{"compound": "Sr₂LaSbO₆", "space_group": "R-3, #148", "method": "r2SCAN", "isochoric heat capacity (50 K) [J/(mol K)]": 49, "isochoric heat capacity (100 K) [J/(mol K)]": 107, "isochoric heat capacity (200 K) [J/(mol K)]": 173, "isochoric heat capacity (298 K) [J/(mol K)]": 205, "isochoric heat capacity (600 K) [J/(mol K)]": 236, "isochoric heat capacity (1000 K) [J/(mol K)]": 244}
{"compound": "La₂RhIr", "space_group": "Amm2, #38", "method": "r2SCAN", "energy above hull [meV/atom]": 48, "cohesive energy [eV/atom]": 5.86, "states at Fermi level [per eV per atom]": 0.26, "unenhanced Sommerfeld coefficient [mJ/(mol K²)]": 2.48, "density [g/cm³]": 10.01, "formation energy with spin-orbit coupling [eV/atom]": -0.737}
{"compound": "ZrNbMn₂", "space_group": "P4/mmm, #123", "system": "(110) face, thickness t = 6.5 Å", "method": "PBEsol+DMFT", "electronic heat capacity coefficient γ [mJ/(mol K²)]": 47.36}
{"compound": "ordered Ba₀.₅Sr₀.₅Pt₅", "space_group": "Pmmm, #47", "method": "r2SCAN", "energy above hull [meV/atom]": 1, "cohesive energy [eV/atom]": 5.64, "states at Fermi level [per eV per atom]": 0.52, "unenhanced Sommerfeld coefficient [mJ/(mol K²)]": 7.38, "density [g/cm³]": 15.82, "formation energy with spin-orbit coupling [eV/atom]": -0.553}
{"compound": "RbAuF6", "space_group": "R-3", "method": "r2SCAN", "vibrational entropy (50 K) [J/(mol K)]": 43.2, "vibrational entropy (100 K) [J/(mol K)]": 96.8, "vibrational entropy (200 K) [J/(mol K)]": 181.6, "vibrational entropy (298 K) [J/(mol K)]": 243.2, "vibrational entropy (600 K) [J/(mol K)]": 368.8, "vibrational entropy (1000 K) [J/(mol K)]": 467.2}
{"compound": "YbAg₂Si₂", "space_group": "I4/mmm, #139", "method": "r2SCAN", "energy above hull [meV/atom]": 0.0, "cohesive energy [eV/atom]": 3.77, "states at Fermi level [per eV per atom]": 0.45, "unenhanced Sommerfeld coefficient [mJ/(mol K²)]": 5.35, "density [g/cm³]": 7.98, "formation energy with spin-orbit coupling [eV/atom]": -0.359}
{"compound": "CaSn(H₂PO₂)₆", "space_group": "R-3, #148", "method": "r2SCAN+rVV10", "vibrational entropy (50 K) [J/(mol K)]": 61, "vibrational entropy (100 K) [J/(mol K)]": 166, "vibrational entropy (200 K) [J/(mol K)]": 352, "vibrational entropy (298 K) [J/(mol K)]": 496, "vibrational entropy (600 K) [J/(mol K)]": 845, "vibrational entropy (1000 K) [J/(mol K)]": 1168}
{"compound": "MgFeAl₄", "space_group": "Pmma, #51", "method": "r2SCAN", "energy above hull [meV/atom]": 57, "cohesive energy [eV/atom]": 3.56, "states at Fermi level [per eV per atom]": 0.25, "unenhanced Sommerfeld coefficient [mJ/(mol K²)]": 3.54, "density [g/cm³]": 3.25}
{"compound": "Mg5Al2", "space_group": "C2/m", "method": "r2SCAN", "energy above hull [meV/atom]": 39, "cohesive energy [eV/atom]": 2.22, "states at Fermi level [per eV per atom]": 0.36, "unenhanced Sommerfeld coefficient [mJ/(mol K²)]": 5.88, "density [g/cm³]": 2.04}
{"compound": "Cu₃PS₄", "space_group": "Pmn2₁, #31", "method": "r2SCAN", "isochoric heat capacity (50 K) [J/(mol K)]": 46.4, "isochoric heat capacity (100 K) [J/(mol K)]": 99.2, "isochoric heat capacity (200 K) [J/(mol K)]": 155.2, "isochoric heat capacity (298 K) [J/(mol K)]": 176.0, "isochoric heat capacity (600 K) [J/(mol K)]": 192.8, "isochoric heat capacity (1000 K) [J/(mol K)]": 196.8}
{"compound": "Al₃O₃(PO₄)", "space_group": "R3m, #160", "method": "r2SCAN", "isochoric heat capacity (50 K) [J/(mol K)]": 12, "isochoric heat capacity (100 K) [J/(mol K)]": 47, "isochoric heat capacity (200 K) [J/(mol K)]": 120, "isochoric heat capacity (298 K) [J/(mol K)]": 169, "isochoric heat capacity (600 K) [J/(mol K)]": 235, "isochoric heat capacity (1000 K) [J/(mol K)]": 258}
{"compound": "amorphous Si:H (8 at.% H, 2.391 g/cc)", "method": "r2SCAN+rVV10", "remark": "a learned potential made the glass", "vibrational entropy at 300 K [k_B per atom]": 2.33, "zero-point energy [meV/atom]": 71.4}
{"compound": "CuBi (Bi → Al substitution at 6 of 12 Bi sites)", "method": "r2SCAN", "remark": "it fails the test of stability", "volume change on forming from the elements [%]": 1.24, "heat of formation [eV/atom]": 0.0552, "energy above competing phases [eV/atom]": 0.23}
{"compound": "Ni₆CuAl", "space_group": "P4/mmm, #123", "method": "r2SCAN", "energy above hull [meV/atom]": 38, "cohesive energy [eV/atom]": 4.60, "states at Fermi level [per eV per atom]": 0.68, "unenhanced Sommerfeld coefficient [mJ/(mol K²)]": 12.72, "density [g/cm³]": 8.47}
{"compound": "UAl4", "space_group": "Imma", "method": "r2SCAN", "energy above hull [meV/atom]": 0.0, "cohesive energy [eV/atom]": 4.20, "states at Fermi level [per eV per atom]": 0.33, "unenhanced Sommerfeld coefficient [mJ/(mol K²)]": 3.95, "density [g/cm³]": 6.04, "formation energy with spin-orbit coupling [eV/atom]": -0.233, "lab value": "density 6.2 g/cm³ (theoretical density), formation enthalpy -129.7 kJ/mol"}
{"compound": "V₄Al₅", "space_group": "C2/m, #12", "method": "r2SCAN", "cohesive energy [eV/atom]": 4.35, "states at Fermi level [per eV per atom]": 0.38, "unenhanced Sommerfeld coefficient [mJ/(mol K²)]": 8.01, "density [g/cm³]": 4.24}
{"compound": "TaVSe₅", "space_group": "P-1, #2", "method": "PBEsol+DMFT", "electronic heat capacity coefficient γ [mJ/(mol K²)]": 14.420}
{"compound": "ZrGe", "space_group": "Cmcm, #63", "method": "r2SCAN", "energy above hull [meV/atom]": 12, "cohesive energy [eV/atom]": 5.65, "states at Fermi level [per eV per atom]": 0.29, "unenhanced Sommerfeld coefficient [mJ/(mol K²)]": 1.38, "density [g/cm³]": 7.25}
{"compound": "Co₄Ni₃Ru", "space_group": "P2/m, #10", "method": "PBEsol+DMFT", "electronic heat capacity coefficient γ [mJ/(mol K²)]": 112.08}
{"compound": "Pd2Al", "space_group": "P63/mmc", "method": "PBEsol+DMFT", "electronic heat capacity coefficient γ [mJ/(mol K²)]": 1.872}
{"compound": "Zr₂IrRu₃", "space_group": "R-3m, #166", "system": "under biaxial strain of -0.75% in the (0001) plane", "method": "PBEsol+DMFT", "electronic heat capacity coefficient γ [mJ/(mol K²)]": 25.236}
{"compound": "ordered GaP₀.₄As₀.₆", "space_group": "I-4m2, #119", "method": "PBEsol", "lowest optical phonon at the zone centre (negative if imaginary) [cm⁻¹]": 56.71, "mean linear thermal expansion coefficient at 300 K [10⁻⁶/K]": 5.046, "mean Grüneisen parameter at 300 K": 0.653, "heat capacity at constant pressure at 300 K [J/(mol K)]": 45.54, "entropy at 298.15 K [J/(mol K)]": 62.10}
{"compound": "Rb₃Na₂OsO₆", "space_group": "C2/m, #12", "method": "r2SCAN", "energy above hull [meV/atom]": 34, "cohesive energy [eV/atom]": 3.97, "states at Fermi level [per eV per atom]": 0.13, "unenhanced Sommerfeld coefficient [mJ/(mol K²)]": 3.8, "density [g/cm³]": 5.23, "formation energy with spin-orbit coupling [eV/atom]": -1.505}
{"compound": "HfNbPtS₆", "space_group": "P3m1, #156", "method": "PBEsol+DMFT", "electronic heat capacity coefficient γ [mJ/(mol K²)]": 7.434}